| Compound | Symmetry | Theory | Volume-normalized absorption cross section of a small nanosphere in water (400–700 nm) [μm²/μm³] | Volume-normalized absorption cross section of a small nanosphere in water (700–1350 nm) [μm²/μm³] |
|---|---|---|---|---|
| BaMg2Zn9 | R-3m | r²SCAN | 8.3 | 2.8 |
| La6N3S2Se | C2/m | r²SCAN | 7.9 | 27 |
| As2PZr3 | P-3m1 | r²SCAN | 18 | 9.6 |
| Ag2Pd9Sn | P4/mmm | r²SCAN | 20 | 4.1 |